According to r2SCAN+SOC, an In substitutional on Zn (In(Zn)) (6-fold site) in rhombohedral Ca3PtZn8 in R-3m, No. 166 (1 in 32) has a density of states within about 0.4 eV of the Fermi level of 0.390 states/eV per atom.